Calculated properties

Formula  Space group  Functional  ion-clamped dielectric constant (r²SCAN)
CsLiMg3Bi2Se  Aem2  r²SCAN  6.77
Cs2TiSnW2O8(AsO4)2  P3  r²SCAN  3.03
In2TeSe2  I4_1md  r²SCAN  5.76
Mg3BiSb  P3m1  r²SCAN  12.87